Simulation summary

Q: What does r²SCAN+rVV10 give for vanadium(V) oxyfluoride (VOF3) (Cm, #8)?
A: The energy above the hull (EAH) is 15 meV per atom, the E_coh per atom is 4.96 eV atom⁻¹ and the crystal density is 3.40 g/cm³.
When VOF3 (phase not stated) is measured, the density is 2.459 g/cm³ (293 K, pycnometry).

Q: What does r²SCAN+rVV10 give for Tl4Dy3ErS8 (R-3m, #166) (remark: 4f levels left out)?
A: The energy above the hull (EAH) is 0.0 meV per atom, the crystal density is 7.03 g/cm³ and the formation enthalpy with spin-orbit coupling is -1.703 eV atom⁻¹.

Q: What does DFT-r2SCAN give for Y3PO3 (C2/m, #12)?
A: The energy above the hull (EAH) is 99 meV per atom, the E_coh per atom is 6.67 eV atom⁻¹ and the crystal density is 4.79 g/cm³.

Task: estimate the r²SCAN+rVV10 result for C8H11NO3S2 (P-1, #2).
Answer: energy above the hull (EAH) 277 meV per atom, E_coh per atom 4.48 eV atom⁻¹ and crystal density 1.55 g/cm³

Task: estimate the r²SCAN+rVV10 result for ScSI (Pmmn, #59).
Answer: energy above the hull (EAH) 0.0 meV per atom, E_coh per atom 4.79 eV atom⁻¹, crystal density 3.83 g/cm³ and formation enthalpy with spin-orbit coupling -1.872 eV atom⁻¹

Q: What does r²SCAN+U give for BaCuPuO5 (C2/c, #15)?
A: The energy above the hull (EAH) is 163 meV per atom and the crystal density is 7.07 g/cm³.

Task: estimate the DFT-r2SCAN result for zirconium dioxide (ZrO2) (C2/m, #12).
Answer: energy above the hull (EAH) 128 meV per atom, E_coh per atom 7.40 eV atom⁻¹ and crystal density 4.58 g/cm³
Experimentally, ZrO2 (baddeleyite, P21/c) has a density of 5.69 g/cm³ (specific gravity of pigment). Experimentally, ZrO2 (phase not stated) has a cohesive energy of 7.6 eV per atom.

Q: What does r²SCAN+rVV10 give for KCd4SbP2 (R-3m, #166)?
A: The energy above the hull (EAH) is 4 meV per atom, the E_coh per atom is 2.29 eV atom⁻¹, the crystal density is 5.35 g/cm³ and the formation enthalpy with spin-orbit coupling is -0.269 eV atom⁻¹.

Q: What does DFT-r2SCAN give for CdInO(AsO4) (C2/c)?
A: The energy above the hull (EAH) is 18 meV per atom, the E_coh per atom is 4.11 eV atom⁻¹ and the crystal density is 5.92 g/cm³.

Task: estimate the DFT-r2SCAN result for RbP2IO8 (C2/m).
Answer: energy above the hull (EAH) 32 meV per atom, E_coh per atom 4.30 eV atom⁻¹, crystal density 3.56 g/cm³ and formation enthalpy with spin-orbit coupling -1.668 eV atom⁻¹

Q: What does r²SCAN+U give for Y5Mo2O12 (C2, #5)?
A: The energy above the hull (EAH) is 0.0 meV per atom and the crystal density is 5.48 g/cm³.

Q: What does r²SCAN+U give for Fe(SeO3)2 (P21/c, #14)?
A: The energy above the hull (EAH) is 85 meV per atom and the crystal density is 3.86 g/cm³.

Q: What does r²SCAN+rVV10 give for Cs3LaNp2Se6 (C2/m, #12)?
A: The energy above the hull (EAH) is 1 meV per atom, the E_coh per atom is 4.62 eV atom⁻¹, the crystal density is 5.95 g/cm³ and the formation enthalpy with spin-orbit coupling is -1.865 eV atom⁻¹.

Task: estimate the DFT-r2SCAN result for BaZrO3 (R-3c).
Answer: energy above the hull (EAH) 0.0 meV per atom, E_coh per atom 6.85 eV atom⁻¹ and crystal density 6.18 g/cm³
Measurements on BaZrO3 (Pm-3m) find a density of 6.26 g/cm³ (pycnometry).

Task: estimate the r²SCAN+rVV10 result for RbKCaCl4 (I4mm, #107).
Answer: energy above the hull (EAH) 48 meV per atom, E_coh per atom 3.81 eV atom⁻¹ and crystal density 2.28 g/cm³

Task: estimate the r²SCAN+rVV10 result for FeMoTe2 (P3m1, #156).
Answer: energy above the hull (EAH) 174 meV per atom, E_coh per atom 4.04 eV atom⁻¹, crystal density 7.28 g/cm³ and formation enthalpy with spin-orbit coupling -0.047 eV atom⁻¹

Q: What does DFT-r2SCAN give for CdGa4P4S (R3m)?
A: The energy above the hull (EAH) is 21 meV per atom, the E_coh per atom is 3.45 eV atom⁻¹ and the crystal density is 4.30 g/cm³.

Task: estimate the r²SCAN+rVV10 result for Tl5PS4Cl2 (Amm2).
Answer: energy above the hull (EAH) 44 meV per atom, E_coh per atom 3.22 eV atom⁻¹, crystal density 6.09 g/cm³ and formation enthalpy with spin-orbit coupling -0.637 eV atom⁻¹

Task: estimate the r²SCAN+rVV10 result for C8H16Br4S4Sn (Cmcm, #63).
Answer: energy above the hull (EAH) 46 meV per atom, E_coh per atom 3.88 eV atom⁻¹, crystal density 2.67 g/cm³ and formation enthalpy with spin-orbit coupling -0.222 eV atom⁻¹

Task: estimate the r²SCAN+rVV10 result for C18H24N2O10S2 (P-1, #2).
Answer: energy above the hull (EAH) 150 meV per atom, E_coh per atom 4.74 eV atom⁻¹ and crystal density 1.66 g/cm³

Q: What does DFT-r2SCAN give for Fr(H2SeO3)(HSeO3) (P1)?
A: The energy above the hull (EAH) is 0.0 meV per atom, the crystal density is 4.46 g/cm³ and the formation enthalpy with spin-orbit coupling is -1.087 eV atom⁻¹.

Q: What does r²SCAN+U give for AcUHfO6 (P-31c, #163)?
A: The energy above the hull (EAH) is 60 meV per atom and the crystal density is 8.42 g/cm³.

Q: What does r²SCAN+rVV10 give for ZrSnS4 (C2/m, #12)?
A: The energy above the hull (EAH) is 67 meV per atom, the E_coh per atom is 4.72 eV atom⁻¹, the crystal density is 4.04 g/cm³ and the formation enthalpy with spin-orbit coupling is -1.089 eV atom⁻¹.

Task: estimate the DFT-r2SCAN result for Sr3Fe2N4 (Pnna).
Answer: energy above the hull (EAH) 5 meV per atom, E_coh per atom 4.47 eV atom⁻¹ and crystal density 5.10 g/cm³